First-principles data

## OsV2O6 in P-421m, No. 113
r2SCAN results
total magnetic moment per formula unit: 2.00 μB

## MnPtAgPb in P-42m, No. 111
PBEsol results
remark: another spin order may be lower
total magnetic moment: 4.15 μB/formula unit

## CrFeRh2 in I-4m2
r2SCAN results
net magnetic moment: 0.95 μB/formula unit

## Sr2Mn2PdSb4 in P4mm, No. 99
r2SCAN results
net magnetisation: 0.00 μB per formula unit

## In2SnN2 in P63/mmc
r2SCAN results
net magnetic moment: 0.00 μB per formula unit

## V2RhIr in Pmmm, No. 47
r2SCAN results
total spin moment: 0.00 μB per formula unit

## MgTaOsIr in F-43m, No. 216
r2SCAN results
net magnetic moment: 0.00 μB per formula unit

## Cu2ZrCl6 in Cm, No. 8
r2SCAN+rVV10 results
total magnetic moment per formula unit: 0.00 μB

## Li6Mo2Te3Se4 in P312, No. 149
r2SCAN+rVV10 results
magnetic moment per formula unit: 0.00 μB

## HfCoGa in Pnma
PBE results
net magnetisation: 0.00 μB per formula unit

## Cr3GaC2 in P63/mmc, No. 194
AM05 results
magnetic moment: 2.66 μB per formula unit

## GdRhPb in P-62m, No. 189
r2SCAN results
magnetic moment per formula unit: 0.00 μB

## CsSbS2 in C2/c, No. 15
r2SCAN results
net magnetic moment: 0.00 μB per formula unit

## Sr2AlS3 in P21
r2SCAN results
total magnetic moment per formula unit: 0.00 μB

## Ti5MoGa3 in P63/mcm
r2SCAN results
total magnetic moment per formula unit: 1.08 μB

## CsNaLi3Cl5 in Amm2, No. 38
r2SCAN results
total spin moment: 0.00 μB per formula unit